Simulation summary

MgMnRh2 in Fm-3m; LAK (remark: not the ground state); cell volume (Z = 4): 240.6 Å³; volume per atom: 15.04 Å³
NaBa11Nd6Zn36 in Imm2; r²SCAN; volume of the unit cell: 2687 Å³; number of atoms in the cell: 108; volume per atom: 24.88 Å³
CuO in P42/mmc; PBEsol; cell volume (4 atoms): 42.83 Å³
KSm63 in Fm-3m; r²SCAN; cell volume V: 8753 Å³; number of formula units Z: 4
TaNb2VC2 in Cm; PBE; unit cell volume (Z = 2): 160.5 Å³; volume per atom: 13.37 Å³
Zn3Au3GaSb in R3m; PBEsol; conventional cell volume (hexagonal axes): 428.0 Å³; number of atoms in the cell: 24
Ti4V5 in I4/mmm; PBEsol; conventional cell volume (18 atoms): 260.1 Å³
Pb3SiGe2C6 in P31m; PET-MAD-S 1.6+D3(BJ) (machine-learned potential); unit cell volume: 176.3 Å³; number of formula units Z: 1
forsterite (Mg2SiO4) in Pnma; SCAN; cell volume V: 285.6 Å³; number of atoms in the cell: 28
HfPd2NiGe2 in P-4m2; r²SCAN; unit cell volume: 96.55 Å³; number of atoms in the cell: 6; volume per atom: 16.09 Å³
Hf2In in P63/mmc; r²SCAN; cell volume V (Z = 2): 135.7 Å³; volume per atom: 22.62 Å³
UCo3B2 in P6/mmm; r²SCAN; unit cell volume: 63.90 Å³; number of formula units Z: 1
VB3 in R-3m; optB88-vdW; conventional cell volume (hexagonal axes, Z = 6): 203.9 Å³; volume per atom: 8.495 Å³
LiScCuAl in F-43m; MS2; unit cell volume (Z = 4): 240.7 Å³
YSc2InC in P4/mmm; r2SCAN+D3(BJ); unit cell volume: 100.8 Å³; number of formula units Z: 1; volume per atom: 20.17 Å³
PdSeBr in C2/m; rev-vdW-DF2; unit cell volume: 290.0 Å³; number of atoms in the cell: 12